Calculated properties

When orthorhombic Nb₂C [#58] is calculated with DFT (PBEsol), the unit cell volume (6 atoms) is 82.01 Å³.